Calculated properties

TlCoF5 in C2/c, monoclinic by r²SCAN+U (remark: has imaginary modes; without LO-TO splitting) → highest phonon wavenumber at q = 0 (without LO–TO splitting) 545 cm-1
LiAg2IrCl8 in P2/m, monoclinic by r²SCAN+rVV10 → net spin moment 0.00 μB per atom
Cu14ZnSi4(100) surface in I-42d, tetragonal by DFT (r2SCAN) → electron work function 4.57 eV
LaIrGe3 in I4mm, tetragonal, holes in the valence band by r²SCAN+SOC (remark: The undoped crystal's own electrons and holes change the coefficient by 10 μV/K or more up to 10²¹ per cm³ at 300 K, up to 10²¹ at 600 K and up to 10²¹ at 900 K, and the second set's often at heavier doping and lower temperature too. Those values hang on the overlap, and on giving electrons and holes the same relaxation time. HSE06 gives these bands no gap) → Seebeck coefficient (1e+18 cm⁻³ doping, 600 K) 4 μV K⁻¹, Seebeck coefficient (1e+19 cm⁻³ doping, 600 K) 4 μV K⁻¹, Seebeck coefficient (1e+20 cm⁻³ doping, 600 K) 4 μV K⁻¹, Seebeck coefficient (1e+21 cm⁻³ doping, 600 K) 4 μV K⁻¹
Ca2VN3 in C2/c, monoclinic by DFT (r2SCAN) → rms displacement of Ca along the a axis at 298 K 0.103 Å, root-mean-square displacement of calcium atoms along b at 298 K 0.077 Å, Ca c-axis RMS displacement at 298 K 0.078 Å, rms displacement of V along the a axis at 298 K 0.064 Å, root-mean-square displacement of vanadium atoms along b at 298 K 0.063 Å, V c-axis RMS displacement at 298 K 0.061 Å
Cr2Re in Fd-3m, cubic by DFT (r2SCAN) → net spin moment 0.00 μB per atom
strontium subnitride (Sr2N) in R-3m, rhombohedral, (10-110) surface, Sr termination above N by r²SCAN+rVV10 → γ_surf 0.53 J/m2
Ti5VC5 in C2/m, monoclinic by DFT (r2SCAN) → first-neighbor distance r(Ti–C) 2.05 Å, first-neighbor distance r(V–C) 2.13 Å
YRh3Cu2 in P6/mmm, hexagonal by DFT (r2SCAN) → EFG tensor eigenvalue V_zz for Y 2.66 ×10²¹ V/m², η of the EFG at Y 0.00, EFG tensor eigenvalue V_zz for Rh -3.23 ×10²¹ V/m², η of the EFG at Rh 0.48, EFG tensor eigenvalue V_zz for Cu -3.45 ×10²¹ V/m², η of the EFG at Cu 0.00
Ba2CrAmO6 in Fm-3m by r²SCAN+U → hull distance 24 meV per atom, density ρ 7.82 g/cm³, formation energy per atom including spin-orbit coupling -2.953 eV/atom
AlWO4 in P21/c by r²SCAN+U → EFG tensor eigenvalue V_zz for Al 0.93 ×10²¹ V/m², η of the EFG at Al 0.97, magnitude of C_Q(Al) 3.29 MHz, highest-frequency Al NQR line 0.875 MHz, EFG tensor eigenvalue V_zz for W -32.5 ×10²¹ V/m², η of the EFG at W 0.20
TiV4Al in Cmmm, orthorhombic by DFT (r2SCAN) → ρλ product along the least favorable axis 37.3 ×10⁻¹⁶ Ω m²
ScIn3Si4O14 in R-3m, rhombohedral by DFT-PBEsol → directionally averaged hole effective mass (harmonic mean) 1.283 mₑ, arithmetic mean of the Voigt and Reuss shear moduli 114.4 GPa, polycrystalline Young's modulus (Hill) 297.6 GPa, maximum zone-centre vibrational frequency of the computational cell 844.6 cm-1, ν (Hill average) 0.300, polycrystalline longitudinal elastic wave velocity v_l 8.335 km s⁻¹
LaMgCu2(10-10) surface in P63/mmc, hexagonal, half a layer of Mg termination above LaCu2 by DFT (r2SCAN) → γ_surf 1.11 J/m2
Hf2TiN2 in C2/m, monoclinic by r²SCAN+DMFT at 600 K with a fixed double counting → magnetic-ion PDOS normalized to the total DOS at the poorer DMFT gap edge (0 when the gap is absent or determined by a wide band) 0.00 %
CaVSi4O11 in Pna21, orthorhombic by hybrid DFT (HSE06) → magnitude of the largest V magnetic moment within atomic spheres 0.70 Bohr magnetons, magnitude of the largest O magnetic moment within atomic spheres 0.11 Bohr magnetons
NdZnAsO in P4/nmm, tetragonal, holes in the valence band by r²SCAN+SOC (remark: The undoped crystal's own electrons and holes change the coefficient by 10 μV/K or more up to 10¹⁸ per cm³ at 900 K, and the second set's often at heavier doping and lower temperature too. Those values hang on the gap, and on giving electrons and holes the same relaxation time. r2SCAN usually makes a gap too narrow. In the DFT code and without spin-orbit coupling, HSE06 gives these bands a gap of 1.61 eV) → maximum PF/τ at 300 K with a Seebeck coefficient of at least 100 μV/K in magnitude 12 ×10¹⁰ W/(m K² s)
Tl4CdV5O15Cl in P4, tetragonal by DFT (r2SCAN) → second-order elastic constant C11 103 GPa, second-order elastic constant C12 51.1 GPa, second-order elastic constant C13 23.0 GPa, second-order elastic constant C33 26.3 GPa, second-order elastic constant C44 13.4 GPa, second-order elastic constant C66 26.1 GPa
La3AuTe2 in C2/m, monoclinic by r²SCAN+rVV10 → lanthanum 5d occupation number per atom 2.2, barycentre of the filled part of the La 5d band referenced to the Fermi energy -2.45 eV, lanthanum 4f occupation number per atom 0.2, barycentre of the filled part of the La 4f band referenced to the Fermi energy -2.42 eV, gold 5d occupation number per atom 9.5, barycentre of the filled part of the Au 5d band referenced to the Fermi energy -5.10 eV
α-tellurium dioxide, Ga incorporated on the Te sublattice by r²SCAN, against HSE06's band edges → defect luminescence band maximum 2.69 eV, classical barrier for nonradiative carrier capture 1.57 eV
CaAu2(SO4)4 in C2/m, monoclinic, 600 K by DFT (r2SCAN) → 100 × F_cubic/F_harmonic at classical thermal displacements 18, 4ph percentage of the scattering rate of heat-carrying modes 25, coherences' conductivity κ_C as a percentage of total lattice thermal conductivity 27
W2RuNi in Pmm2, orthorhombic by PET-OMat-S (machine-learned potential) → minimum optical phonon frequency ω_min at the Γ point (imaginary modes negative) 54.08 cm-1
CuPt-ordered GaAlAs2 in R3m by GFN1-xTB (tight binding) → volume per atom 22.8 Å^3/atom
La3HfSb5 in P63/mcm, neutral Sb-on-Hf antisite, 36-atom cell, from the pure elements by hybrid DFT (HSE06) (remark: doubtful: it includes the strain energy of another functional's geometry) → formation enthalpy 3.08 eV
La2Pd2Sn(100) surface in P4/mbm, tetragonal, film thickness 7.8 Å by DFT-PBEsol → calculated band gap 0.00 eV
HgCd3Te4 in P-43m, cubic, H interstitial by hybrid DFT (HSE06) → trap level E_t − E_v (+/0) 1.12 eV, donor ionization energy (+/0) 0.00 eV
CrMn5Ru2 in C2, monoclinic by DFT (r2SCAN) → ⟨V_Bader⟩(Cr) 12.0 Å³, ⟨V_Bader⟩(Mn) 12.1 Å³, ⟨V_Bader⟩(Ru) 18.6 Å³
HfNbInC in P-3m1 by DFT-PBEsol → minimum optical phonon frequency ω_min at the Γ point (imaginary modes negative) 58.49 cm-1, 300 K lattice-scattering resistivity in the basal plane 24.09 μΩ cm, phonon-limited resistivity along the c axis at 300 K 55.39 μΩ cm, electron-phonon coupling strength λ 0.184, electron MFP at 300 K 13.30 nm
Ba3Cu2Cd2Sb4 in P-3m1, trigonal, 121Sb Mössbauer spectrum by r²SCAN+rVV10 → average isomer shift relative to InSb 1.21 mm/s
R-3c Zr3O(0001) on top of Fm-3m MgO(100) by r²SCAN+rVV10 (remark: this method failed a lab check: work of separation) → work of interfacial separation 1.33 J/m2
Y2TiPt3Al4 in P-4m2, tetragonal, neutral antisite Al on the Pt sublattice (8-fold site), 30-site supercell, all Δμ = 0 relative to the elemental phases by DFT (r2SCAN) → formation enthalpy 1.50 eV
La2Rh4InGe3 in P-4m2 by DFT (r2SCAN) → ε_2^inter(0.5 eV) 58, ε_2^inter(0.75 eV) 52, ε_2^inter(1 eV) 39, ε_2^inter(1.25 eV) 24, ε_2^inter(1.5 eV) 18, ε_2^inter(2 eV) 16